Simulation summary

formula & space group & method & remark & result \\
\hline
W2V5Ti & I4/mmm & rMS-RPBEl & - & unit-cell volume 230.0 Å³; number of atoms in the cell 16 \\
BaS2 & Immm & r2SCAN meta-GGA & - & volume of the conventional unit cell 183.7 Å³; number of formula units Z 2 \\
Li2CsBAs2 & I4/mmm & r2SCAN+rVV10 & - & volume of the unit cell (Z = 2) 287.0 Å³ \\
Ag2KBS3 & Imm2 & r2SCAN+rVV10 & - & unit cell volume (Z = 2) 289.9 Å³ \\
Ag3ScMgCa & I4/mmm & HSE12s & - & unit-cell volume (24 atoms) 524.4 Å³ \\
Al3As3Si3Se2S & P31m & rev-vdW-DF2 & - & unit-cell volume 285.4 Å³; number of formula units Z 1 \\
Cu2Ti & Cmcm & r2SCAN+D3(BJ)-ATM & - & conventional cell volume (12 atoms) 154.8 Å³ \\
Au4K4Se7S & Imm2 & HSE06 hybrid DFT & - & cell volume V 905.5 Å³; number of atoms in the cell 32 \\
Al4PdIr2La & R-3m & r2SCAN meta-GGA & - & unit cell volume (hexagonal axes, 24 atoms) 423.4 Å³; volume per atom 17.64 Å³ \\
Ti6HfSc & Amm2 & MACE-MPA-0 (machine-learned potential) & - & volume of the conventional unit cell 295.5 Å³; number of atoms in the cell 16 \\
GaInN2 & P-4m2 & GGA-PBEsol & - & cell volume V (4 atoms) 53.26 Å³; volume per atom 13.32 Å³ \\
InB3As2Sb2 & C2 & DFT-LDA & - & conventional cell volume (16 atoms) 294.8 Å³ \\
CsHF2 & P63/mmc & GGA-PBEsol & - & unit cell volume (8 atoms) 183.4 Å³ \\
CoLa4LiO8 & C2/m & r2SCAN+U & - & cell volume 361.5 Å³; number of atoms in the cell 28 \\
Mn3Hf2Si & C2/m & r2SCAN meta-GGA & - & unit cell volume 180.7 Å³; number of formula units Z 2 \\
Ga7Ni9 & Pm-3m & r2SCAN meta-GGA & - & unit-cell volume 187.2 Å³; number of atoms in the cell 16; volume per atom 11.70 Å³ \\
InS & Pnnm & r2SCAN meta-GGA & - & unit-cell volume 198.8 Å³; number of formula units Z 4 \\
Fe4TbLu & F-43m & SevenNet-0 (machine-learned potential) & - & unit cell volume (24 atoms) 376.8 Å³ \\
TiRu2Si & Fm-3m & PET-OMATPES (a learned potential that was trained on r2SCAN), at its own relaxed structure and not DFT's & - & volume of the conventional unit cell (16 atoms) 212.5 Å³ \\
Ga2Ni2Ca & I4/mmm & r2SCAN meta-GGA & - & volume of the conventional unit cell (Z = 2) 164.3 Å³; volume per atom 16.43 Å³ \\
SnSiO4 & Cmmm & DFT-LDA & - & conventional cell volume (12 atoms) 117.4 Å³ \\
Sc3MnO & Pm-3m & r2SCAN meta-GGA & - & unit cell volume 86.00 Å³; number of formula units Z 1 \\
AgAuO2 & Pmna & SCAN+rVV10 & doubtful: it relaxed to a cell whose proportions differ from the given one's by over 8% & cell volume 114.6 Å³; number of atoms in the cell 8 \\
WFeHg2O6 & P1 & r2SCAN+U & - & unit cell volume (Z = 2) 304.2 Å³ \\